Simulation summary

Compound & Space group & Functional & Result \\
\hline
BaNiIn$_6$ & P4/mmm, tetragonal & r²SCAN & magnitude of the Ni quadrupole coupling constant 6.81 MHz; highest nuclear quadrupole resonance frequency of nickel 3.41 MHz \\
NaLiNi$_2$F$_6$ & R3, rhombohedral & r²SCAN+U & magnitude of the Li quadrupole coupling constant 0.057 MHz; highest nuclear quadrupole resonance frequency of lithium 0.029 MHz \\